Computed values

[hybrid DFT (HSE06)] iridium germanide Ir5Ge7 in I4mm, neutral Ge-site vacancy (site 1 of 3), Ge-rich limit, 36-atom supercell (remark: doubtful: it includes the strain energy of another functional's geometry): formation energy = 2.50 eV
[DFT (r2SCAN)] CaRuGa2 intermetallic in Pnma, neutral Ga-site vacancy, under gallium-rich conditions: formation energy = 2.20 eV